Computed values

Ge2 Nb1 Ta2 Zr1 [P4mm, tetragonal] by HSEsol => min. optical phonon freq. at Γ (imag. as negative) 84.37 cm-1
Br4 Cu2 Zn1 [P-42m, tetragonal] by DFT-r2SCAN => min. optical phonon freq. at Γ (imag. as negative) 45.26 cm-1
4H-ZnS [P63mc], -2% uniaxial strain along [11-20] by DFT-r2SCAN => min. optical phonon freq. at Γ (imag. as negative) 55.93 cm-1, relative permittivity ε_r (electronic contribution, averaged over directions) 5.417, static refractive index n(0) averaged over directions 2.328 [experiment: unstrained ZnS (sphalerite, F-43m): refractive index = 2.37 (at 589 nm, mineral); unstrained ZnS (zincblende, F-43m): electronic permittivity = 5.105 (polycrystal, CVD multispectral grade, high-frequency limit)]
BaRh3B2 [P6/mmm], +2% biaxial strain in the (0001) plane by SevenNet-0 (machine-learned potential) => min. optical phonon freq. at Γ (imag. as negative) 46.76 cm-1